Simulation summary

Crystal & Space group & System & Method & Remark & Result \\
\hline
BaZn3Sn4O12 & Im-3 & Zn vacancy, in the growth that favours it most & r²SCAN with HSE06 band edges & - & formation energy in the +2 charge state with the Fermi level at the valence band maximum 2.37 eV; formation energy in the -1 charge state with the Fermi level at the valence band maximum 5.52 eV; formation energy in the -2 charge state with the Fermi level at the valence band maximum 6.79 eV \\
Sr2CoTaO6 & Fm-3m & Sr on Ta's site, in the growth that favours it most & r²SCAN with HSE06 band edges & further charges may be stable & formation energy in the -3 charge state with the Fermi level at the valence band maximum 10.60 eV \\